Computed values

r2SCAN+rVV10 predicts that AgP2Se6 in C2/c, No. 15 has an average QTAIM atomic volume of Ag of 21.6 Å3, an average QTAIM atomic volume of P of 15.3 Å3 and an average QTAIM atomic volume of Se of 29.4 Å3. DFT (r2SCAN) gives Nb2VC2 in C2/m, No. 12 an average QTAIM atomic volume of Nb of 13.2 Å3, an average QTAIM atomic volume of V of 11.8 Å3 and an average QTAIM atomic volume of C of 11.4 Å3. DFT (r2SCAN) gives YWB3 in P2_1/m, No. 11 an average QTAIM atomic volume of Y of 14.0 Å3, an average QTAIM atomic volume of W of 15.1 Å3 and an average QTAIM atomic volume of B of 9.4 Å3. r2SCAN+rVV10 predicts that ordered Mg0.5Cd0.25Zn0.25Se in I-42m, No. 121 has an average QTAIM atomic volume of Mg of 6.8 Å3, an average QTAIM atomic volume of Cd of 21.9 Å3, an average QTAIM atomic volume of Zn of 14.7 Å3 and an average QTAIM atomic volume of Se of 38.7 Å3. DFT (r2SCAN) gives CrCoRu in P2_1/m, No. 11 an average QTAIM atomic volume of Cr of 10.1 Å3, an average QTAIM atomic volume of Co of 11.5 Å3 and an average QTAIM atomic volume of Ru of 15.7 Å3. r2SCAN+rVV10 predicts that CdIn2Po4 in I-4, No. 82 has an average QTAIM atomic volume of Cd of 26.5 Å3, an average QTAIM atomic volume of In of 27.4 Å3 and an average QTAIM atomic volume of Po of 45.9 Å3. r2SCAN+rVV10 predicts that NiPS3 in C2/m, No. 12 has an average QTAIM atomic volume of Ni of 10.5 Å3, an average QTAIM atomic volume of P of 10.9 Å3 and an average QTAIM atomic volume of S of 23.7 Å3. DFT (r2SCAN) predicts that CaRhZn in Imma, No. 74 has an average QTAIM atomic volume of Ca of 13.3 Å3, an average QTAIM atomic volume of Rh of 23.5 Å3 and an average QTAIM atomic volume of Zn of 16.9 Å3.